DFT results

Compound; Symmetry; Case; Method; Remark; Result
gold vanadium sulfide AuVS2; P6_3/mmc, no. 194; -; r2SCAN; -; "size of the S NMR quadrupolar coupling C_Q 8.39 MHz; highest NQR transition frequency for S 4.20 MHz"
Nb2O5(111)/SiO2(110) (I-42d) heterojunction; -; -; r2SCAN+rVV10 with HSE06 band edges; -; VBM of Nb2O5 relative to SiO2 0.98 eV
Pd2PtAu2 intermetallic; C2/m, no. 12; -; HSE06; -; theoretical band-gap energy 0.00 eV
thallium yttrium actinium sulfide Tl4YAc3S8; R-3m, no. 166; -; r2SCAN+rVV10; -; "thallium 6s occupation number per atom 1.9; occupied Tl 6s band center relative to the valence band maximum -4.25 eV; thallium 6p occupation number per atom 0.9; yttrium 4d occupation number per atom 1.6; actinium 6d occupation number per atom 1.8; actinium 5f occupation number per atom 0.5"
Cu3PSe2S2; Pmn2_1, no. 31; -; r2SCAN; -; "ε_inf 10.2; ε_0 − ε_∞ 1.41; index of refraction 3.19; linear birefringence 0.135; reflectance in the transparent region below the gap 0.273; electronic polarizability 26.9 Å³ per formula unit"
Li2SrSiO4; I-42m, no. 121; -; evGW@r2SCAN; -; theoretical band-gap energy 8.67 eV
K2NiF4-type K2FeF4; -; -; r2SCAN+U; without LO-TO splitting; highest-frequency Γ mode without LO–TO splitting 425 cm⁻¹
scandium iron carbide Sc2Fe5C4; Fmmm, no. 69; -; r2SCAN; -; volume scaling exponent of the magnetic moment 2.29
yttrium bismuth sulfide YBiS; P4/nmm, no. 129; -; r2SCAN+rVV10; -; density of states at the Fermi energy 0.30 per eV per atom
CaZn3 intermetallic; Pnma, no. 62; -; r2SCAN; -; "real dielectric function ε_1(633 nm) -9.0; imaginary part of the dielectric constant at a wavelength of 633 nm 18"
rubidium calcium uranium selenide Rb2Ca2USe6; C2/m, no. 12; -; r2SCAN+rVV10 shifted to the HSE06 gap; -; "RI at 589 nm (close to the ab-plane normal) 2.34; refractive index at 589 nm in a direction 5° from the a axis 2.56; refractive index n_b at 589 nm 2.60"
actinium molybdenum oxide AcMoO4; I4_1/a, no. 88; -; r2SCAN+U shifted to the HSE06 gap; -; "theoretical onset–gap separation (E_onset − E_gap) 0.13 eV; direct absorption edge (α = 10 μm⁻¹) 4.73 eV; optical absorption coefficient for vertical transitions at a wavelength of 589 nm 1.8 per μm; ideal solar cell efficiency η (thickness L = 0.5 μm, direct absorption) 14.4 %"
HgInAsSe; R3m; -; r2SCAN with spin–orbit coupling; The undoped crystal's own electrons and holes change the coefficient by 10 μV/K or more up to 10¹⁹ per cm³ at 300 K, up to 10¹⁹ at 600 K and up to 10²⁰ at 900 K, and the second set's often at heavier doping and lower temperature too. Those values, of which some even have their sign reversed, hang on the gap, and on giving electrons and holes the same relaxation time. r2SCAN can close a real gap; "σ_aa/τ at zero doping and T = 300 K 0.53 ×10¹⁸ per Ω m s; σ_aa/τ at zero doping and T = 600 K 1.5 ×10¹⁸ per Ω m s; σ_aa/τ at zero doping and T = 900 K 2.7 ×10¹⁸ per Ω m s; undoped electrical conductivity over relaxation time along the c axis at room temperature 0.33 ×10¹⁸ per Ω m s; undoped electrical conductivity over relaxation time along the c axis at 600 K 1.2 ×10¹⁸ per Ω m s; undoped electrical conductivity over relaxation time along the c axis at 900 K 2.4 ×10¹⁸ per Ω m s"
CuSbO3F; P-1, no. 2; -; r2SCAN; -; "shortest Cu–O bond length 1.84 Å; shortest Sb–O bond length 1.86 Å; shortest Cu–F bond length 2.00 Å"
Cr3Ge contact to diamond(100); -; -; r2SCAN with HSE06 band edges; this method failed its lab check; "barrier height Φ_Bn 3.56 eV; barrier height Φ_Bp 1.73 eV"
Cd2FeNpO6; P-1; -; r2SCAN+U; -; V/N 12.9 Å3/atom
Al(100) on a Co2FeGa(100) substrate, coincidence cell 2; -; -; r2SCAN+rVV10; -; "work of separation 5.39 J/m²; closest atomic contact across the interface 2.43 Å; contact potential difference (CPD) 0.0380 eV"
Y2Pt4Zn5 intermetallic; Fmmm, no. 69; -; r2SCAN; -; E_form -0.80 eV atom⁻¹
Ba6Pt2As; C2/m; -; r2SCAN+rVV10; -; V/N 46.8 Å3/atom
InSeS; C2/m; -; DD-RSH-CAM; -; theoretical E_g^dir 1.505 eV
magnesium boride MgB; Cmcm, no. 63; -; r2SCAN; -; E_form 0.00 eV atom⁻¹
Ce2OCl3; C2/m; -; r2SCAN+U shifted to the HSE06 gap; -; "long-wavelength index of refraction 2.20; ε_inf 4.82; n at 589 nm 1.75; birefringence Δn at long wavelengths 0.083; Δn at 589 nm 1.037; direct absorption edge (α = 1 μm⁻¹) 1.79 eV"
barium scandium titanium oxide Ba3ScTi2O9; P-3m1, no. 164; neutral Sc antisite on the Ti site, 30-atom cell; vdW-DF-C09; -; "density of states N(E) averaged over approximately E_F ± 0.4 eV 0.641 states/eV per atom; maximum local spin moment 0.008 μB"
KMgFe(PO4)2; P2_1/c, no. 14; -; r2SCAN+U; -; valence-band separation E_v1 − E_v2 within the VBM spin channel 0.00 eV
MgHg4STe4; Imm2, no. 44; -2% uniaxial strain along [001]; MACE-MPA-0 (machine-learned potential); -; V/N 34.2 Å3/atom
potassium beryllium scandium fluoride KBeScF6; P2_1/m, no. 11; -; r2SCAN shifted to the HSE06 gap; -; "direct absorption edge (α = 1 μm⁻¹) 8.89 eV; theoretical onset–gap separation (E_onset − E_gap) 0.21 eV; direct absorption edge (α = 10 μm⁻¹) 9.42 eV; optical absorption coefficient for vertical transitions at a wavelength of 589 nm 0.00 per μm; ideal solar cell efficiency η (thickness L = 0.5 μm, direct absorption) 0.0 %"
Er4Rh7Sb6; Im-3m; -; r2SCAN; -; "vib. free energy (50 K) 24 meV/atom; vib. free energy (100 K) 18 meV/atom; vib. free energy (200 K) -5 meV/atom; vib. free energy (298 K) -40 meV/atom; vib. free energy (600 K) -192 meV/atom; vib. free energy (1000 K) -453 meV/atom"
calcium scandium sulfide CaSc2S4; Pnma, no. 62; Cl on the S site, site 4c at 0.47 0.25 0.28; r2SCAN with HSE06 band edges; -; "donor level (+1/0) above E_v 2.24 eV; donor level (+1/0) below E_c 0.02 eV"
francium gold sulfide FrAu3S2; P-3m1, no. 164; -; r2SCAN+rVV10 shifted to the HSE06 gap; -; "RI at 589 nm (polarization ⊥ c) 2.69; n (E ∥ c, λ = 589 nm) 2.39"
ZrSn5N8; R-3m; -; PET-MAD-S 1.6+D3(BJ) (machine-learned potential); -; E_form -0.29 eV atom⁻¹
chalcopyrite CdSiAs2; I-42d, no. 122; +1% uniaxial strain along [001]; HSE06; -; V/N 24.0 Å3/atom
C16H14N8S2; P2_1/c, no. 14; -; r2SCAN+rVV10 shifted to the HSE06 gap; -; "long-wavelength index of refraction 1.83; ε_inf 3.35; n at 589 nm 1.88; birefringence Δn at long wavelengths 0.313; Δn at 589 nm 0.349; Abbe number (ν_d) 23"